Computed values

We ran r2SCAN on C$_{2}$PSeTi$_{4}$ in P-6m2 and found that its formation energy is -1.17 eV/atom.
When MnHC$_{2}$O$_{3}$ in P2$_{1}$/c is calculated with r2SCAN, the formation energy is -1.06 eV/atom.
When holes in SrAgSeF in P4/nmm is calculated with HSE06 + spin-orbit coupling, the highest power factor over relaxation time (with a coefficient of at least 100 microvolt per K, 300 K) is 6.3 ×10¹⁰ W/(m K² s).
When Ag$_{2}$CaF$_{8}$Rh in P2/m is calculated with r2SCAN, the bulk over shear modulus is 2.16, the longitudinal sound speed is 3.49 km/s, the transverse sound speed is 1.87 km/s, the mean sound speed is 2.09 km/s, the Debye temperature is 258 K and the minimum lattice thermal conductivity is 0.69 W/(m K).
When AgAlS$_{3}$Zn in Cm is calculated with r2SCAN, the hole mass (harmonic mean over directions) is 1.245 m_e.
When AuGeAs in C2 is calculated with r2SCAN, the field gradient Vzz (Ge) is 6.36 ×10²¹ V/m², the quadrupole coupling size (Ge) is 30.1 MHz, the highest NQR line (Ge) is 5.02 MHz, the field gradient Vzz (As) is 10.8 ×10²¹ V/m² and the field gradient's asymmetry (As) is 0.27.
We ran r2SCAN on AsCdGaS in R3m and found that its electronic permittivity is 8.44, its ionic permittivity is 3.12, its refractive index is 2.91, its birefringence is 0.160, its reflectance below the gap is 0.238 and its electronic polarisability is 16.3 Å³ per formula unit.
We ran r2SCAN + spin-orbit coupling on FRhSe in P3m1 (remark: The undoped crystal's own electrons and holes change the coefficient by 10 μV/K or more up to 10¹⁸ per cm³ at 900 K, and the second set's often at heavier doping and lower temperature too. Those values hang on the gap, and on giving electrons and holes the same relaxation time. r2SCAN usually makes a gap too narrow. HSE06 gives these bands a gap of 1.67 eV) and found that its undoped conductivity over relaxation time (600 K) is 0.00041 ×10¹⁸ per Ω m s and its undoped conductivity over relaxation time (900 K) is 0.018 ×10¹⁸ per Ω m s.
When BaMo$_{2}$O$_{11}$Se$_{2}$ in Cmc2$_{1}$ is calculated with r2SCAN, the shear modulus is 27.8 GPa, the Young's modulus is 71.0 GPa, the Poisson ratio is 0.28, the density is 4.43 g/cm³, the hydrostatic bulk modulus is 47.8 GPa and the universal anisotropy index is 0.79.
We ran r2SCAN on Pt$_{4}$Rh$_{4}$V in I4/mmm and found that its nearest neighbours (Rh–Rh) is 2.60 Å, its nearest neighbours (V–Rh) is 2.65 Å and its nearest neighbours (V–Pt) is 2.66 Å.
When Cs2LiGeBr5 in Cmc21 is calculated with HSE06, the computed band gap is 3.33 eV.
When a neutral B interstitial in NiAgCu6 in Pm (32-atom cell) is calculated with r2SCAN, the density of states within about 0.4 eV of the Fermi level is 0.358 states/eV per atom.